{"compound": "Sr2Pt", "space_group": "Fm-3m, No. 225", "method": "r2SCAN meta-GGA", "unit cell volume (Z = 4) [Å³]": 397.3, "volume per atom [Å³]": 33.11}
{"compound": "HfZr5Ru4", "space_group": "P4/mmm, No. 123", "method": "r2SCAN meta-GGA", "unit cell volume [Å³]": 183.4, "number of formula units Z": 1, "volume per atom [Å³]": 18.34}